Calculated properties

GGA-PBE predicts that Hf5CN4 [I4/m] has a unit cell volume (20 atoms) of 236.8 Å³.
r²SCAN predicts that Ga3InO6 [Pna21] has a volume of the unit cell of 444.8 Å³ and a number of formula units Z of 4.
r²SCAN gives Ba2Tl2O5 [Pnma] a unit cell volume of 661.3 Å³, a number of formula units Z of 4 and a volume per atom of 18.37 Å³.
HSE gives InNaTl2F6 [I4/m] a volume of the conventional unit cell of 337.4 Å³ and a number of atoms in the cell of 20.